| Formula | Symmetry | System | Functional | Remark | E_f [eV per atom] |
|---|---|---|---|---|---|
| intermetallic Y3Rh2Ag | P4/mmm, no. 123 | - | GGA-PBEsol | - | -0.66 |
| TlAu2PO4 | I-42m | - | SevenNet-0 (machine-learned potential) | - | -0.98 |
| MnWP2 (manganese tungsten phosphide) | P63/mmc, no. 194 | - | PET-OMat-S (machine-learned potential) | - | -0.49 |
| Sr2PtSi3 (strontium platinum silicide) | Fmmm, no. 69 | - | r²SCAN | - | -0.82 |
| intermetallic Ag2Zn5Al | I4/mmm, no. 139 | started as I4/mmm | WC | doubtful: it includes the strain energy of another functional's geometry | -0.04 |
| Hf2Ir2Co2InPb | P-4m2, no. 115 | - | r²SCAN | - | -0.42 |
| Bi8Te3 (bismuth telluride) | R-3m, no. 166 | - | optB86b-vdW | - | -0.10 |
| intermetallic Ti2CrRh | P4/mmm, no. 123 | - | r²SCAN | - | -0.43 |
| BeInAlSe3S | P1 | - | r2SCAN+rVV10 | - | -0.94 |
| Ra3Tc2O8 (radium technetium oxide) | R-3m, no. 166 | - | r²SCAN | - | -2.32 |
| Zn6SSeTe4 | Cm | - | r²SCAN | - | -0.53 |
| intermetallic LaCoZn | P-62m, no. 189 | - | r²SCAN | - | -0.06 |